Calculated properties

Calculations on NiO(OH) [Cm, no. 8] with r2SCAN+U yield a unit cell volume of 65.68 Å³, a number of atoms in the cell of 8 and a volume per atom of 8.210 Å³.

With rev-vdW-DF2, we obtain for CaMg2Bi2 [P-3m1] a unit cell volume of 149.7 Å³ and a number of atoms in the cell of 5.